According to r2SCAN, Pd6Pt2Ge [P-1] has an interband imaginary permittivity ε″ at 3 eV of 11 and an interband imaginary permittivity ε″ at 5 eV of 5.9.
At the r2SCAN level, RbAu4In6 [P-6m2] shows an interband imaginary permittivity ε″ at 3 eV of 8.4 and an interband imaginary permittivity ε″ at 5 eV of 3.0.